Simulation summary

Crystal	Symmetry	Theory	Shortest distance from Zn to its first shell of neighbours [Å]	Longest distance from Zn to its first shell of neighbours [Å]
PbCd2ZnSe4	Pm, #6	HSE06	2.451	2.580